Simulation summary

We ran r²SCAN+U on Li2V6O13 in C2/m and found that its unscreened Drude plasma energy is 0.84 eV, its lowest bare plasma energy over all polarisations is 0.17 eV, its ħω of the lowest plasmon is 0.58 eV, its width of the transparent region above the plasmon frequency is 0.28 eV, its solar absorptance of an opaque sample is 81 % and its luminous transmittance of a 10 nm thick film is 76 %.
We ran r²SCAN with spin–orbit coupling on BiK3As6Se12 in P-3 and found that its r2SCAN+SOC band gap is 1.49 eV.
When the Cr-Ni-Pt compound CrNi2Pt in P4/mmm is calculated with r²SCAN with spin–orbit coupling, the Cr orbital magnetic moment (spin quantization axis along c) is 0.054 μB, the Ni orbital magnetic moment (spin quantization axis along c) is 0.019 μB, the Pt orbital magnetic moment (spin quantization axis along c) is 0.072 μB and the orbital moment of Pt for a-axis magnetisation is 0.068 μB.
We ran r²SCAN+rVV10 on a cubic InP(100)/rhombohedral GeTe(11-20) stack and found that its interfacial work of separation is 0.950 J/m2, its shortest distance across the interface is 2.35 angstrom and its potential step due to the interface dipole is -0.431 eV.
When Mg2FeI6 in C2/m is calculated with r²SCAN+U+rVV10, the calculated minimum direct band gap is 2.66 eV and the calculated E_g (with SOC) is 2.39 eV.
When MgTiAuLi in F-43m is calculated with LDA, the calculated direct band gap is 0.612 eV.
We ran r²SCAN on V2CrFeLiCsO9 in P21/m and found that its shear modulus G is 26 GPa and its modulus of elasticity is 67 GPa.
We ran r²SCAN+rVV10 on the cesium silver gallium bromide CsAgGa2Br8 in P-3 and found that its n-type DOS effective mass is 0.37 mₑ, its N_c at 300 K is 5.7e+18 cm^-3, its gap to the next-higher conduction band is 0.81 eV, its effective mass (holes) is 4.3 mₑ, its m_dh* is 8.2 mₑ and its valence band effective density of states N_v at 300 K is 5.9e+20 cm^-3.